DFT results

r²SCAN run on CaZrN₂ (space group No. 166) finished: highest polar LO phonon frequency = 613 cm⁻¹
r²SCAN run on Sr₂Ni₄SbAs₃ (space group No. 115) finished: C11 = 143 GPa, C12 = 70.4 GPa, C13 = 71.8 GPa, C33 = 154 GPa, C44 = 48.5 GPa, C66 = 39.7 GPa